[PBEsol] BiO4Sb (space group P21/c): conventional cell volume = 352.0 Å³, number of atoms in the cell = 24
[PBE] AlTaO4 (space group Cmmm): unit-cell volume = 127.5 Å³, number of atoms in the cell = 12
[PET-MAD-S 1.6 (machine-learned potential)] Ca4SSb2 (space group I4/mmm): cell volume (14 atoms) = 435.2 Å³, volume per atom = 31.08 Å³
[r2SCAN] GdIrSi (space group Pnma): cell volume = 217.9 Å³, number of formula units Z = 4
[r2SCAN] Pd15Se2 (space group Pmmm): cell volume = 279.1 Å³, number of atoms in the cell = 17
[r2SCAN] Co8Pt (space group I4/mmm): volume of the unit cell (18 atoms) = 205.6 Å³
[r2SCAN] BaVO3 (space group Pm-3m) (remark: doubtful): cell volume V = 61.22 Å³, number of atoms in the cell = 5, volume per atom = 12.24 Å³
[MACE-MPA-0 (machine-learned potential)] NbZr2GeO8 (space group P-4m2): unit cell volume = 135.1 Å³, number of formula units Z = 1